Computed values

We ran HSE06 on Nb1 O2 in Pa-3 and found that its volume of the unit cell (Z = 4) is 127.1 Å³.
We ran HSE06+D3(BJ) on S2 Sb6 Se1 Zn3 in Cm and found that its volume of the unit cell is 632.8 Å³, its number of atoms in the cell is 24 and its volume per atom is 26.37 Å³.